Simulation summary

Zr4CoBe (space group I422, #97); r²SCAN (remark: the magnetic order is undecided); net magnetic moment 0.19 μB/formula unit
FrRbPa2Te6 (space group Fm-3m, #225); r2SCAN+rVV10; net magnetic moment 0.00 μB/formula unit
BaMnPF (space group P4/nmm, #129); LDA (remark: other calculations of this phase find no net moment); total magnetic moment 3.64 μB/formula unit
BSeBr (space group Pnma, #62); r2SCAN+D4; total spin moment per formula unit 0.00 μB
monoclinic EuPO4; HSE06+D3; total spin moment 6.0 μB/formula unit
Co9Zn7Sb2As6 (space group Fm-3m, #225); GGA-PBE (remark: another spin order may be lower); magnetic moment 2.04 μB per formula unit
Ca(OH)Br (space group P6_3mc, #186); r2SCAN+D3; magnetic moment 0.00 μB/formula unit
YFeIn5 (space group P4/mmm, #123); r²SCAN; total spin moment per formula unit 0.00 μB